Computed values

Fe-Rh-Pd compound FeRhPd₂ [#99]; r2SCAN + spin-orbit coupling; magnetic anisotropy energy (MAE) 0.13 meV per magnetic atom; dimensionless magnetic hardness (κ) 0.65; theoretical (BH)_max 206 kJ/m³; spin magnetisation 1.02 T
NaAg₃F₆ (sodium silver fluoride) [#38]; r2SCAN + spin-orbit coupling; magnetic anisotropy energy (MAE) 0.31 meV per magnetic atom